DFT results

- Na2PHS4 (Pmn21): HSE calculated band gap E_g 3.30 eV
- K2NiH4 (I4/mmm), +0.75% shear strain between [001] and [100]: DFT-LDA calculated band gap E_g 1.33 eV
- MgCu2SiSe4 (Pmn21), +6.75% shear strain between [010] and [100]: GGA-PBEsol calculated band gap E_g 0.81 eV
- CdZn3Se2Te2 (Pm), -3.6% biaxial strain in the (010) plane, other dimensions held: DD-r²SCANH calculated band gap E_g 1.94 eV
- (GdₓY₁₋ₓ)₂WO₆ (x = 0.625) (P2₁2₁2₁, #19), random-alloy phase: HSE calculated band gap E_g 4.96 eV
- TiBiSb (Fmmm): r²SCAN calculated band gap E_g 0.00 eV
- Ga₅IrU (P4/mmm, #123): HSE calculated band gap E_g 0.00 eV
- chalcopyrite In₀.₅Ga₀.₅P: an optimally tuned hybrid with spin-orbit coupling calculated band gap E_g 1.96 eV; vs experimental value: In0.5Ga0.5P (alloy, F-43m): band gap = 1.98 eV
- Cs₂GeCl₅Br (I4mm, #107), under uniaxial strain of +1.6% in the [110] direction: HSE calculated band gap E_g 3.21 eV
- Al₂AuKTe₃Se (I4₁/acd, #142): HSE calculated band gap E_g 2.37 eV
- ordered Cd₀.₄Mg₀.₆Se (I4̄m2, #119): HSE calculated band gap E_g 2.49 eV
- Ge₆H₁₂N₃OP (R3m, #160): HSE06+D3 calculated band gap E_g 3.86 eV
- Bi₂Ru₂Y₇ (Imm2, #44): r²SCAN calculated band gap E_g 0.00 eV
- Nb₂WTaSi₄As₄ (I4mm, #107): PBEsol+DMFT calculated band gap E_g 0.00 eV
- Zn₂CdCa₃N₂As₂ (Pm, #6): HSE calculated band gap E_g 0.80 eV
- Na₂K₃TeO₆ (C2/m, #12): r²SCAN calculated band gap E_g 0.00 eV
- Fe7Ni3 (C2/m), +2% uniaxial strain along [001]: BEEF-vdW calculated band gap E_g 0.00 eV
- Li2TeF6 (P-31m): TASK calculated band gap E_g 5.44 eV
- YSrO (C2/m, #12): HSE calculated band gap E_g 0.00 eV
- La₂Mg (Cmcm, #63), (001) surface plane, 11.4 Å slab: HSE12s calculated band gap E_g 0.00 eV
- In₂Na₂SiS₆ (Cc, #9): r²SCANh calculated band gap E_g 3.51 eV; vs experimental value: band gap = 3.27 eV (monoclinic)
- B0.933Cr0.067As (F-43m), random alloy: HSE calculated band gap E_g 0.48 eV
- cubic gallium(III) nitride, under uniaxial strain of +0.8% in the [110] direction: GLLB-SC calculated band gap E_g 2.94 eV; vs experimental value: unstrained GaN (β, F-43m): band gap = 3.23 eV (300 K, direct)
- ThCeCa₂P₄ (P2/m, #10): r²SCAN+rVV10 calculated band gap E_g 0.78 eV
- VW3Se7Te (P3m1): rMGGAC calculated band gap E_g 0.00 eV
- Mg₂Sn₃Se₂Te₃ (Immm, #71): PBE0 calculated band gap E_g 1.19 eV
- AlLuY₂S₆ (R3, #146), using the Y₂ScAlS₆ cell parameters: DD-r²SCANH calculated band gap E_g 3.58 eV
- CuₓAg₁₋ₓAlTe₂ (x = 0.375) (I4̄2d, #122), random-alloy phase: HSE calculated band gap E_g 2.13 eV
- Sn₃V₄Nb₂C₃ (C2/c, #15): r²SCAN calculated band gap E_g 0.00 eV
- AuCu₁₆Y₇O₃₂ (P1, #1): HSE calculated band gap E_g 1.51 eV
- LaFI₂, 2D slab, parallel-stacked bilayer, I on top of La: vdW-DF-cx calculated band gap E_g 2.62 eV
- thallic sulfide (Cmc2₁, #36): HSE calculated band gap E_g 1.27 eV